Computed values

Crystal; Space group; Method; Remark; Result
hexagonal CoPt; P6_3/mmc; DFT (PBE); -; net magnetic moment 2.19 μB/formula unit
CsCl-type LiAu; Pm-3m; r2SCAN meta-GGA; -; magnetic moment per formula unit 0.00 μB
cubic ScNiAs; F-43m; HSE06 hybrid DFT; -; magnetic moment 0.00 μB per formula unit
YURh4B4C2; Cmmm; r2SCAN meta-GGA; another spin order may be lower; magnetic moment per formula unit 2.05 μB
GaMoSbSe5; P-1; r2SCAN+rVV10; -; magnetic moment 0.00 μB/formula unit
As4Se3S3; P21/m; r2SCAN+rVV10; -; total magnetic moment 0.00 μB/formula unit
rhombohedral TiAlO3; R-3; SOGGA; other calculations of this phase find no net moment; total magnetic moment 1.0 μB/formula unit
Ag8Al; P-31m; r2SCAN meta-GGA; -; net magnetisation 0.00 μB per formula unit
tetragonal Mn6RuPtN2; P4/mmm; WC; "doubtful; another spin order may be lower"; magnetic moment 10.4 μB/formula unit
Sr2Ca3O5; P4/nmm; r2SCAN meta-GGA; -; net magnetisation 0.00 μB per formula unit
orthorhombic LaNi12B6; Cmc2_1; r2SCAN+rVV10; -; total spin moment per formula unit 0.00 μB
cubic Co3CdN; Pm-3m; DFT (PBE); -; net magnetisation 3.51 μB per formula unit
GdHS2; P21/m; r2SCAN meta-GGA; -; magnetic moment 0.00 μB per formula unit
monoclinic Sc5Se6; C2/m; r2SCAN meta-GGA; -; magnetic moment per formula unit 0.00 μB
trigonal CaGa2Al2As4; P-3m1; DFT (PBE); -; total magnetic moment per formula unit 0.00 μB
tetragonal RbIn4Bi3; P4/mmm; r2SCAN+rVV10; -; total spin moment per formula unit 0.00 μB